Computed values

* trigonal AlGaZnO₄ (P3m1): DFT (r2SCAN) net magnetization 0.00 μB/atom
* tetragonal Rb₃P₆N₁₁ (P4bm): DFT (PBEsol) net magnetization 0.00 μB/atom
* W7Zn (Cmme): DFT (r2SCAN) net magnetization 0.00 μB/atom
* CoNi2Cu2 (P-3m1): r²SCAN+rVV10 net magnetization 0.63 μB/atom